Simulation summary

CdZnSSe [Pmn2$_1$]
functional: Stillinger-Weber (force field)
unit cell volume (8 atoms): 190.3 Å³

Li$_2$ClF [P4/mmm]
functional: GGA-PBE
cell volume: 52.80 Å³
number of atoms in the cell: 4

ZrCu$_4$Zn [F-43m]
functional: DFT-LDA
volume of the conventional unit cell (Z = 4): 309.6 Å³

Ta$_3$NbV$_2$N$_3$ [P1]
functional: GGA-PBEsol
unit-cell volume (9 atoms): 110.1 Å³

Ni$_2$HfO$_5$ [R32]
functional: r²SCAN+U
cell volume V (hexagonal axes): 348.5 Å³
number of formula units Z: 3

LuP3O9 [Cc]
functional: r²SCAN
cell volume: 742.0 Å³
number of formula units Z: 4
volume per atom: 14.27 Å³

In$_4$NPSb$_2$ [I-4]
functional: PET-OMat-S (machine-learned potential)
cell volume V: 439.4 Å³
number of atoms in the cell: 16

Ir$_2$Au$_3$ [R-3m]
functional: r²SCAN
conventional cell volume (hexagonal axes, 15 atoms): 242.6 Å³